First-principles data

Calculations on F18GeSn2Sr3 in R32 with PET-MAD-S 1.6 (machine-learned potential) yield a cell volume (hexagonal axes, 72 atoms) of 1169 Å³. Calculations on F5RuSr in C2/c with r²SCAN yield a cell volume of 465.9 Å³, a number of atoms in the cell of 28 and a volume per atom of 16.64 Å³. With r²SCAN, we obtain for AuGeY in Cmc21 a unit-cell volume (Z = 4) of 251.1 Å³. With r²SCAN, we obtain for CaP2Sc2 in I4/mmm a cell volume V (Z = 2) of 234.4 Å³. Calculations on Ca2O6ScV in I4/m with SevenNet-0 (machine-learned potential) yield a unit cell volume (Z = 2) of 236.7 Å³ and a volume per atom of 11.84 Å³. With r²SCAN, we obtain for MnNb6O24Sc5 in P-1 a unit cell volume of 829.4 Å³, a number of atoms in the cell of 72 and a volume per atom of 11.52 Å³. Calculations on BaBiNaO6Sn in F-43m with SevenNet-0 (machine-learned potential) yield a conventional cell volume (Z = 4) of 594.0 Å³. With HSE, we obtain for AgBiF4 in P-6 a volume of the unit cell (18 atoms) of 254.2 Å³. With r2SCAN+rVV10, we obtain for Dy9F11S8 in Imm2 a unit cell volume of 845.6 Å³, a number of formula units Z of 2 and a volume per atom of 15.10 Å³. Calculations on InLiSe2 in P-4m2 with WC yield a volume of the unit cell of 103.0 Å³, a number of formula units Z of 1 and a volume per atom of 25.74 Å³. With r²SCAN, we obtain for V3Al in P4/mmm a volume of the unit cell of 54.65 Å³ and a number of formula units Z of 1. Calculations on Fe2O4Si in Pnma with r2SCAN+U yield a volume of the conventional unit cell (28 atoms) of 309.7 Å³.